Calculated properties

1. NbKSe2 (P63/mmc, No. 194): PBEsol, with HSE06's band energies electron transport lifetime τtr 18 fs, μn from full matrix elements, maximum over axes 53 cm² V⁻¹ s⁻¹, HSE06 electron DOS effective mass 3.73 m0, absolute value of the Seebeck coefficient S at n = 10¹⁸ cm⁻³ (n-type, same model) 630 uV/K, weighted electron mobility 330 cm² V⁻¹ s⁻¹, c-axis electron mobility (tetragonal, trigonal or hexagonal) 53 cm² V⁻¹ s⁻¹
2. SmNaSe2 (R-3m, No. 166): PBEsol, with HSE06's band energies electron transport lifetime τtr 14 fs, μn from full matrix elements, maximum over axes 55 cm² V⁻¹ s⁻¹, HSE06 electron DOS effective mass 1.19 m0, absolute value of the Seebeck coefficient S at n = 10¹⁸ cm⁻³ (n-type, same model) 480 uV/K, n-type weighted mobility μn(md*/m0)^(3/2) 65 cm² V⁻¹ s⁻¹, τm (holes) 9 fs